Computed values

PBEsol run on AuCaLaZn (#216), Ag_{Au}, substitution level 1/8 finished: density of states within about 0.4 eV of the Fermi energy = 0.678 states/eV per atom
r2SCAN run on L21 NiRh2Sn finished: density of states within about 0.4 eV of the Fermi energy = 0.922 states/eV per atom, degree of spin polarisation around E_F = -67.77 %, largest on-site spin moment = 0.906 μ_B
HSE06+D3(BJ) run on Mo3S7SnTe (#156), ε_[1-100] = +0.5%, uniaxial finished: density of states within about 0.4 eV of the Fermi energy = 0.056 states/eV per atom, E_strained − E_unstrained = 0.287 meV per atom, uniaxial stress (tension positive) = 1.008 GPa
r2SCAN run on Au7Pd3 (#12), Pt_{Au} (site 3 of 4), with 7.14% platinum finished: density of states within about 0.4 eV of the Fermi energy = 0.419 states/eV per atom